Ba<sub>2</sub>TiSe<sub>4</sub> in P2<sub>1</sub>/m, no. 11, n-type conduction by r2SCAN with spin–orbit coupling => S at carrier concentration 1e+18 cm⁻³ and T = 600 K -688 μV/K, S at carrier concentration 1e+19 cm⁻³ and T = 600 K -490 μV/K, S at carrier concentration 1e+20 cm⁻³ and T = 600 K -292 μV/K, S at carrier concentration 1e+21 cm⁻³ and T = 600 K -110 μV/K
Cu<sub>2</sub>HgGeSe<sub>2</sub>S<sub>2</sub> in Fmm2, no. 42, n-type conduction by r2SCAN with spin–orbit coupling (remark: The undoped crystal's own electrons and holes change the coefficient by 10 μV/K or more up to 10¹⁸ per cm³ at 600 K and up to 10¹⁹ at 900 K, and the second set's often at heavier doping and lower temperature too. Those values hang on the gap, and on giving electrons and holes the same relaxation time. r2SCAN usually makes a gap too narrow. HSE06 gives these bands a gap of 0.81 eV) => S at carrier concentration 1e+18 cm⁻³ and T = 600 K -137 μV/K, S at carrier concentration 1e+19 cm⁻³ and T = 600 K -135 μV/K, S at carrier concentration 1e+20 cm⁻³ and T = 600 K -94 μV/K